Simulation summary

SCC-DFTB (tight binding) run on hexagonal diamond silicon finished: conventional cell volume = 81.47 Å³, number of atoms in the cell = 4
r2SCAN+rVV10 run on SrPmAgTe3 [P21/m] finished: unit-cell volume (Z = 2) = 388.7 Å³
HSE run on CsCuF6 [R-3] finished: cell volume (hexagonal axes, 24 atoms) = 430.2 Å³, volume per atom = 17.92 Å³
r2SCAN+U run on orthorhombic barium yttrium nickel oxide BaYNiO4 [Cmcm, no. 63] finished: volume of the conventional unit cell (Z = 4) = 367.6 Å³